SmFeSi (P4/nmm)
functional: r²SCAN
net moment of the non-4f electrons: 0.00 μB per formula unit